{"compound": "rhombohedral CeCr(BO3)2", "space_group": "R-3", "method": "r2SCAN+U", "root-mean-square displacement of oxygen along the c axis at 298 K [Å]": 0.101, "root mean square atomic displacement (O, ⊥ c, 298 K) [Å]": 0.081}